Simulation summary

Ba2TiSnO6 (space group P4/mmm, no. 123); r2SCAN; cell volume V (Z = 1) 134.6 Å³
ZnNb4Se8 (space group P63/mmc, no. 194); r2SCAN; cell volume V (Z = 2) 550.4 Å³
Li2V2Si5O13 (space group P-1, no. 2); r2SCAN; cell volume V (44 atoms) 486.6 Å³
La4Co3RhGe4 (space group P-42m, no. 111); r2SCAN; cell volume V (12 atoms) 256.0 Å³; volume per atom 21.33 Å³
BaRh2Sn (space group R-3m); HSE06; cell volume V (hexagonal axes, Z = 3) 294.2 Å³; volume per atom 24.51 Å³
PdCu2Sn (space group P-6m2, no. 187); LDA; cell volume V (Z = 1) 63.72 Å³
CsCl-type ScAg; r2SCAN; cell volume V 39.79 Å³; number of atoms in the cell 2
In2AlP3 (space group P63mc, no. 186); r²SCAN+D3(BJ)-ATM; cell volume V (12 atoms) 284.1 Å³
Y2RhSi2 (space group P4/mbm, no. 127); r²SCAN+rVV10; cell volume V 189.9 Å³; number of formula units Z 2
GaO (space group Immm, no. 71); LDA; cell volume V 105.3 Å³; number of formula units Z 4
B1 CrC; HSE06; cell volume V (Z = 4) 70.99 Å³; volume per atom 8.873 Å³
Y3Si2 (space group P4/mbm, no. 127); LDA; cell volume V 223.5 Å³; number of atoms in the cell 10; volume per atom 22.35 Å³
Mo6GaSb (space group Pm-3); LDA; cell volume V 122.4 Å³; number of formula units Z 1
HgI2 (space group P63mc); r²SCAN+rVV10; cell volume V 239.8 Å³; number of atoms in the cell 6
Y3AlN4 (space group Cm, no. 8); PBEsol; cell volume V (16 atoms) 246.5 Å³; volume per atom 15.41 Å³
B2TeO5 (space group C2/c, no. 15); r²SCAN+rVV10; cell volume V (Z = 8) 833.3 Å³